hexagonal LuIr in P63/mmc, no. 194 was studied in HSE06, where its unit cell volume (Z = 2) equals 86.06 Å³.

Within r²SCAN, Mg3Ag6Zn in P21/m is found to have a unit cell volume of 346.4 Å³ and a number of atoms in the cell of 20.

Mg6CuAl in Amm2 was studied in r²SCAN, where its unit cell volume equals 312.9 Å³ and its number of formula units Z equals 2.

Within r2SCAN+rVV10, GeV2Se5 in Pm is found to have a unit cell volume of 359.0 Å³ and a number of atoms in the cell of 16.

Within r2SCAN+D3, B2 LuPd is found to have a unit cell volume (Z = 1) of 39.14 Å³.

chalcopyrite lithium gallium telluride was studied in vdW-DF3-opt2, where its unit cell volume equals 476.6 Å³ and its number of formula units Z equals 4.

Within r²SCAN, RhNbO4 in Cmmm is found to have a unit cell volume of 133.7 Å³ and a number of atoms in the cell of 12.

Within HSE06, hexagonal Ba2SrCl6 in P-62m, no. 189 is found to have a unit cell volume of 252.4 Å³, a number of formula units Z of 1 and a volume per atom of 28.05 Å³.